DFT results

| Crystal | Space group | Theory | Result |
|---|---|---|---|
| WSi2 (001)/NiS (10-11) junction, lattice match 3 | - | r2SCAN+rVV10 | minimum interfacial distance 2.10 angstrom |
| Sr2PdO3 | Immm | r2SCAN | elastic shear modulus 63 GPa; modulus of elasticity 159 GPa |